[r²SCAN] Ca2Pt3GeSi4 in P-4m2: energy above the convex hull = 47 meV atom⁻¹, atomization energy per atom = 5.20 eV atom⁻¹, Fermi-level density of states = 0.38 per eV per atom, bare electronic specific heat coefficient γ = 8.9 mJ/(mol K²), crystal density = 7.98 g cm⁻³, heat of formation with spin-orbit effects included = -0.812 eV atom⁻¹
[r2SCAN+rVV10] a-Si12Te82Se6 (at.%) (remark: a learned potential made the glass): phonon entropy at 300 K = 5.75 k_B per atom, ZPE = 21.9 meV atom⁻¹